First-principles data

Compound	Symmetry	Method	Spectral reflectance R(λ) at 450 nm [%]	Spectral reflectance R(λ) at 550 nm [%]	Spectral reflectance R(λ) at 633 nm [%]	Spectral reflectance R(λ) at 650 nm [%]
NiMn5S8	F-43m	DFT (r2SCAN)	37	34	30	29
tetragonal Zr<sub>2</sub>Rh<sub>5</sub>InB<sub>2</sub>	P4/mbm	DFT (r2SCAN)	47	48	54	55
orthorhombic Ba<sub>2</sub>AgSn<sub>3</sub>	Fmmm	DFT (r2SCAN)	41	47	48	47
orthorhombic Ag<sub>2</sub>V<sub>3</sub>TeS<sub>6</sub>	Amm2	DFT (r2SCAN)	37	41	44	45
tetragonal YZnIn<sub>6</sub>	P4/mmm	DFT (r2SCAN)	78	80	80	80
tetragonal Y<sub>2</sub>Pd<sub>4</sub>GaGe<sub>3</sub>	P-4m2	DFT (r2SCAN)	40	52	61	60
rhombohedral Ca<sub>2</sub>La<sub>3</sub>	R-3m	DFT (r2SCAN)	65	65	67	67
orthorhombic Hf<sub>3</sub>NbB<sub>4</sub>	Amm2	DFT (r2SCAN)	40	47	50	50
hexagonal CaAlGe	P-6m2	DFT (r2SCAN)	44	41	32	31
orthorhombic Zr<sub>5</sub>Ge<sub>2</sub>Bi<sub>2</sub>	Cmce	DFT (r2SCAN)	41	45	45	45
tetragonal LaPt<sub>3</sub>Si	P4mm	DFT (r2SCAN)	48	51	57	60
tetragonal LaAuBi<sub>2</sub>	P4/nmm	r2SCAN+rVV10	58	60	61	61
La2RhSn4	Amm2	DFT (r2SCAN)	45	46	51	51
tetragonal Sr<sub>2</sub>Pd<sub>5</sub>Cu<sub>2</sub>Sb	P4/mbm	DFT (r2SCAN)	51	55	56	56
monoclinic La<sub>3</sub>Pt<sub>3</sub>Ga<sub>8</sub>	C2/m	DFT (r2SCAN)	56	58	59	60
monoclinic La<sub>2</sub>Cu<sub>3</sub>Au<sub>2</sub>	C2/m	DFT (r2SCAN)	45	54	63	64
SrPt2Zn2	P4/nmm	DFT (r2SCAN)	53	61	63	62
Ca2RhGe	Amm2	DFT (r2SCAN)	52	57	58	58
tetragonal Ni<sub>2</sub>IrSn	P4/mmm	DFT (r2SCAN)	60	61	61	61
orthorhombic Zr<sub>3</sub>CoB<sub>7</sub>	Cmcm	DFT (r2SCAN)	44	48	50	50
Ti<sub>3</sub>SnC<sub>2</sub> MAX phase	P6<sub>3</sub>/mmc	DFT (r2SCAN)	46	48	47	47
orthorhombic V<sub>2</sub>FeB<sub>2</sub>	Immm	DFT (r2SCAN)	50	53	55	55
Sr2Zn3Al2	C2/m	DFT (r2SCAN)	61	62	61	61
tetragonal BaIrPdGa<sub>2</sub>	P4/nmm	DFT (r2SCAN)	53	56	55	56